First-principles data

SrCa3Pt (103) surface (Pbcm, no. 57) by r2SCAN meta-GGA -> surface energy 0.54 J/m^2
VW (Imma, no. 74) by r2SCAN meta-GGA -> 400–700 nm absorption cross section per volume of a sphere in water in the small-particle limit 11 μm²/μm³, 700–1350 nm absorption cross section per volume of a sphere in water in the small-particle limit 4.3 μm²/μm³
Sr5CuIr4O18 (P1) by r2SCAN meta-GGA -> site magnetic moment (max.) 0.94 μB, μ_0M_s 0.00 T
Hf2TiIrO8 (C2/m, no. 12), -1.5% biaxial strain in the (001) plane by DFT (PBEsol) -> magnetic moment 0.08 μB/atom
FePt2Ni (I4/mmm, no. 139) by PET-OMat-S (machine-learned potential) -> elastic stiffness coefficient c44 142.1 GPa, isotropic Poisson ratio (VRH) 0.263, polycrystalline longitudinal elastic wave velocity vl 4.640 km s⁻¹, shear sound speed (polycrystalline) 2.631 km s⁻¹, Debye temperature from elastic wave velocities 368.8 K
Fr2RbScAt6 (Fm-3m) by r²SCAN+rVV10 -> n(Rb 4p) per atom summed over filled states 6.0, centroid of the occupied Rb 4p PDOS (E_VBM = 0) -10.39 eV, n(Sc 3d) per atom summed over filled states 1.6, centroid of the occupied Sc 3d PDOS (E_VBM = 0) -1.72 eV, n(At 6p) per atom summed over filled states 5.5, centroid of the occupied At 6p PDOS (E_VBM = 0) -1.22 eV
Sr2ZnGe3 (Fmmm) by r2SCAN meta-GGA -> λ at the reflectance dip 610 nm, dip reflectivity R_dip 34 %
CeRhIn5 (P4/mmm, no. 123) by AM05 -> formation energy per atom -0.45 eV/atom